Simulation summary

Ag3AuIn4N4I4 in C2 | PET-MAD-S 1.6 (machine-learned potential) | unit-cell volume: 775.9 Å³ | number of formula units Z: 2 | volume per atom: 24.25 Å³
rhombohedral AuGaC2O6 in R-3, no. 148 | GGA-PBE | unit-cell volume (hexagonal axes, Z = 3): 342.6 Å³